Simulation summary

compound; symmetry; case; functional; result
Ti₂PdAu; Fm-3m, #225; on the lattice of Sc2PdAu; WC; "density of electronic states g(E) within roughly 0.2 eV on either side of the Fermi level 1.641 states/eV per atom; avg. Fermi velocity vF 2.357 10⁵ m/s; electron spin polarization in an energy window around EF 35.03 %; largest local spin magnetic moment μ_spin 0.520 Bohr magnetons"
SrZn₄Si₂; Cmmm, #65; -; r2SCAN meta-GGA; "real part of the dielectric function at 633 nm 8.7; absorptive part ε2 of the complex permittivity for 633 nm light 29"